Computed values

When Ag9In4 with Ni substituted for 7 of the 36 Ag atoms and Sb for 3 of the 16 In atoms is calculated with r2SCAN (remark: it fails the test of stability), the ΔV/V on formation from the elements is -7.93 %, the formation enthalpy is -0.0289 eV/atom and the energy above competing phases is 0.073 eV/atom.
When vanadium nickel selenide (VNi3Se4) (space group P-43m) is calculated with PBEsol+DMFT, the linear specific heat coefficient γ is 46.216 mJ/(mol K²).
We ran r2SCAN on CaGaN (space group P4/nmm) and found that its entropy S at T = 298.15 K is 76.71 J/(mol K).
We ran PET-OMAD-S (machine-learned potential) on MoGeSi (space group I4mm) and found that its entropy S at T = 298.15 K is 73.68 J/(mol K).